Computed values

crystal  symmetry  method  thermal pressure at 300 K (a) [MPa/K]  thermal pressure at 300 K (b) [MPa/K]  thermal pressure at 300 K (c) [MPa/K]
Y3Pd2Si3  Cmcm, orthorhombic  r2SCAN  3.3  3.9  4.0
wurtzite InN  P63mc  r2SCAN  1.6  1.6  1.5